DFT results

compound; symmetry; case; method; remark; result; observed
tetragonal La-Rh-Zn compound La₅RhZn₄; P4/mmm; -; r²SCAN; -; "reflectivity (450 nm) 58 %; reflectivity (550 nm) 59 %; reflectivity (633 nm) 54 %; reflectivity (650 nm) 55 %"; -
triclinic CaSe₄Br₆; P-1; -; HSE06; -; computed energy band gap 2.29 eV; -
trigonal molybdenum boride Mo₂B; P-31m; -; HSE06; -; E_form -0.13 eV per atom; Mo2B (tetragonal, I4/mcm): formation enthalpy -106.8 kJ/mol
monoclinic barium indium fluoride BaInF₅; C2/c; -; r²SCAN; -; "shear modulus G 16.3 GPa; Young's modulus of elasticity 44.7 GPa; Poisson's ratio 0.37; crystal density 4.15 g/cm³; bulk modulus B 56.8 GPa; universal anisotropic index 15"; -
ilmenite-type CuVO₃; R-3; free carriers (electrons); r2SCAN + SOC; The undoped crystal's own electrons and holes change the coefficient by 10 μV/K or more up to 10¹⁹ per cm³ at 600 K and up to 10²⁰ at 900 K, and the second set's often at heavier doping and lower temperature too. Those values hang on the gap, and on giving electrons and holes the same relaxation time. r2SCAN usually makes a gap too narrow. HSE06 gives these bands a gap of 1.43 eV; "maximum power factor divided by relaxation time at room temperature 27 ×10¹⁰ W/(m K² s); maximum power factor divided by relaxation time at 600 K 37 ×10¹⁰ W/(m K² s); maximum power factor divided by relaxation time at 900 K 38 ×10¹⁰ W/(m K² s)"; -
LiFePO4; Cmcm; -; r2SCAN+U; -; "one-dimensional rms displacement of Li atoms at 298 K 0.124 Å; one-dimensional rms displacement of Fe atoms at 298 K 0.076 Å; one-dimensional rms displacement of P atoms at 298 K 0.065 Å; one-dimensional rms displacement of O atoms at 298 K 0.084 Å"; -
rhombohedral lanthanum zinc nickel oxide La₂ZnNiO₆; R-3; -; r2SCAN+U; -; "vibrational free energy at 50 K 59 meV atom⁻¹; vibrational free energy at 100 K 57 meV atom⁻¹; vibrational free energy at 200 K 46 meV atom⁻¹; vibrational free energy at 298 K 28 meV atom⁻¹; vibrational free energy at 600 K -66 meV atom⁻¹; vibrational free energy at 1000 K -247 meV atom⁻¹"; -
orthorhombic Nb-V-Mo compound NbVMo; Imma; -; r²SCAN; -; "Nb 4d PDOS at EF (states/eV/Nb atom) 0.35; V 3d PDOS at EF (states/eV/V atom) 0.59; Mo 4d PDOS at EF (states/eV/Mo atom) 0.30"; -
PbSnTe2; P4/mmm; -; r2SCAN+rVV10; -; electron band mass 0.16 m_0; -
tetragonal Sc-Pd-Al compound ScPd₆Al; P4/mmm; -; r²SCAN; -; "Sc 3d PDOS at EF (states/eV/Sc atom) 0.44; Pd 4d PDOS at EF (states/eV/Pd atom) 0.67; Al 3p PDOS at EF (states/eV/Al atom) 0.17"; -
Sr₀.₂₅Ca₀.₇₅Ta₂O₆; Pnma; chemically disordered alloy; HSE06; -; computed energy band gap 5.08 eV; -
orthorhombic sodium palladium neptunium sulfide NaPdNp₂S₄; Cmcm; 237Np Mössbauer effect; r²SCAN; -; Np Mössbauer shift δ (w.r.t. NpAl₂) 14 mm/s; -
orthorhombic Cd₂Mg₂STeSe₂; Amm2; -; GGA-PBEsol; doubtful; "one-third of the trace of the high-frequency dielectric tensor 6.140; zero-frequency electronic refractive index (directional average) 2.478"; -
Rb3Mn2GeCl9; P-3m1; -; r2SCAN+U+rVV10; -; "energy above hull (E_hull) 22 meV atom⁻¹; crystal density 3.18 g/cm³"; -
one-dimensional long-period superstructure PdCu3; P4/mmm; -; r²SCAN; -; "Pd 4d electron count per atom (filled states) 9.5; occupied Pd 4d band center relative to the Fermi level -3.04 eV; Cu 3d electron count per atom (filled states) 9.8; occupied Cu 3d band center relative to the Fermi level -2.54 eV"; -
tetragonal copper zinc gallium telluride CuZn₂GaTe₄; I-42m; -; AMSET without the carriers' screening of phonons (r2SCAN's bands fitted to HSE06's, with spin-orbit coupling); -; "thermoelectric power from AMSET for 10¹⁹ holes/cm³ at 900 K 408 μV/K; inverse hole lifetime due to polar phonons in the impurity-free crystal at 900 K 78.4 per ps; best-to-worst-axis S²σ ratio at 900 K from AMSET, at the hole concentration that maximises the best-axis S²σ 1.1"; -
Pb2As3O6Cl; Pnma; -; r2SCAN+rVV10; -; "vibrational free energy at 50 K 53 meV atom⁻¹; vibrational free energy at 100 K 49 meV atom⁻¹; vibrational free energy at 200 K 32 meV atom⁻¹; vibrational free energy at 298 K 7 meV atom⁻¹; vibrational free energy at 600 K -108 meV atom⁻¹; vibrational free energy at 1000 K -318 meV atom⁻¹"; -
MgGa5; P-62m; -; r²SCAN; -; "reflectivity (450 nm) 93 %; reflectivity (550 nm) 93 %; reflectivity (633 nm) 93 %; reflectivity (650 nm) 93 %"; -
tetragonal Ra(OH)Br·2H₂O; P4/nmm; -; HSE06; -; "computed minimum direct band gap 6.18 eV; computed Eg (with SOC) 5.95 eV; computed smallest same-k valence-to-conduction gap with SOC 5.95 eV"; -
tetragonal Mg-Ga-Sn compound Mg₄Ga₅Sn; P4/mmm; -; r²SCAN; -; density of states at the Fermi level with spin-orbit coupling 0.36 per eV per atom; -
MgZn3Se4; P-43m; Li on Mg's site, in the growth that favours it most; r2SCAN with HSE06 band edges; further charges may be stable; formation energy ΔEf with the Fermi level at the center of the bandgap 0.05 eV; -
film of Sn(100) on rock salt-structured MgO(110); -; -; r2SCAN+rVV10 with HSE06 band edges; -; n-type Schottky barrier 2.92 eV; -
tetragonal Ta-Cr compound Ta₂Cr; I4/mmm; Sb-for-Cr substitution, 1 in 9; HSE06; -; DOS within ~0.4 eV of EF 0.522 states/eV per atom; -
tetragonal lithium radium zirconium fluoride LiRaZr₂F₁₁; I4/m; -; r²SCAN; -; "average volume of lithium atoms by Bader partitioning 3.3 Å^3; average volume of radium atoms by Bader partitioning 27.0 Å^3; average volume of zirconium atoms by Bader partitioning 9.2 Å^3; average volume of fluorine atoms by Bader partitioning 13.3 Å^3"; -
monoclinic beryllium mercury zinc selenide Be₂HgZnSe₄; Cm; +3.6% shear strain between [100] and [010]; r²SCAN; -; "lowest ω_opt(Γ) (< 0 if imaginary) 28.73 cm-1; one-third of the trace of the high-frequency dielectric tensor 6.860; zero-frequency electronic refractive index (directional average) 2.619"; -
cubic HfN(100) on tetragonal MgF₂(100); -; -; r2SCAN+rVV10; this method failed a lab check: work of separation; work of separation per unit area 0.87 J/m²; -
rhombohedral Ti₄CN₃; R-3m; -; r²SCAN; -; "principal EFG component Vzz at the C site 0.06 ×10²¹ V/m²; (Vxx − Vyy)/Vzz at the C site 0.00"; -
monoclinic potassium indium aluminum phosphide K₄In₃AlP₄; Pm; bands: hse06, direction: fastest, kelvin: 300, field: 100, length: 50; ensemble Monte Carlo (on r2SCAN's valleys corrected by HSE06); with couplings borrowed from higher states; μe along the field (Monte Carlo) 140 cm2/V·s; -
In0.625Ga0.375As/In0.75Al0.25P on InP(001); -; -; HSE06 + SOC; -; "CBO (second layer − the first layer) 0.707 eV; VBO (first layer − the second layer) 0.516 eV; computed Eg(first layer) 0.536 eV; computed Eg(second layer) 1.76 eV"; -
non-crystalline 45.4ZnO-30.9SiO₂-20.6WO₃-3.1In₂O₃ (mol%); -; -; r2SCAN+rVV10; a learned potential made the glass; volumetric mass density 4.89 g/cm³; -
orthorhombic AgTe₂F₁₁; Ima2; -; r²SCAN; -; VB1–VB2 splitting 0.16 eV; -
CaGeF6; Fm-3m; -; r²SCAN; -; "elastic constant C11 173 GPa; elastic constant C12 12.9 GPa; elastic constant C44 10.5 GPa"; -